We ran HSE06 hybrid DFT on zinc cadmium gallium oxide (ZnCdGa4O8) [C2/m, #12] and found that its maximum zone-centre vibrational frequency of the computational cell is 710.2 cm⁻¹ and its enthalpy of mixing ΔH_mix from the Imma end members ZnGa2O4 and CdGa2O4 is 11.61 meV per atom.

We ran MACE-MPA-0 (machine-learned potential) on TiWRhGa intermetallic [Imm2, #44] and found that its maximum zone-centre vibrational frequency of the computational cell is 246.0 cm⁻¹.

When Tl5AgO2S [P4/mmm, #123] is calculated with MACE-MPA-0 (machine-learned potential), the maximum zone-centre vibrational frequency of the computational cell is 479.6 cm⁻¹.